DFT results

Crystal	Symmetry	Theory	Energy separation between the spin-up and spin-down valence band maxima [eV]	Opposite-spin conduction band edge above the CBM [eV]
CeRbSeS	R3m	r²SCAN+rVV10	1.73	0.16
CuMg30MnO32	P4/mmm	r²SCAN+U	0.66	3.15
Ti$_4$CeLaNa$_2$O$_{12}$	C2	r²SCAN+U	1.88	0.03
C$_6$H$_{12}$CuN$_6$O$_{10}$	P$\bar{1}$	r²SCAN+U+rVV10	0.07	1.77
AcMoB$_2$O$_6$	R$\bar{3}$	r²SCAN+U	1.59	0.17
Sr2UMoO6	P21/c	r²SCAN+U	1.97	0.14
Tl2Ce2PaS6	C2/m	r²SCAN+rVV10	1.73	0.27
RbNaTaCl6	P-31c	r²SCAN+rVV10	3.27	0.40
Ta$_2$CoF$_{12}$	P$\bar{1}$	r²SCAN+U+rVV10	1.06	0.63
CaNiCoO$_9$P$_2$	Pm	r²SCAN+U	0.20	0.07
KCmNb$_6$Cl$_{18}$	R3	r²SCAN+rVV10	0.00	0.00
C$_9$H$_{16}$ClCuNO$_8$	P$\bar{1}$	r²SCAN+rVV10	0.17	0.74
Sr2ZnReO6	P21/c	r²SCAN	2.19	0.34
PaIn$_2$HgI$_6$	R3	r²SCAN+rVV10	0.30	0.53
PaIn$_2$Br$_4$Cl$_2$	C2/m	r²SCAN+rVV10	1.88	0.40
EuK$_2$P$_4$O$_{12}$	I$\bar{4}$	r²SCAN	5.83	0.06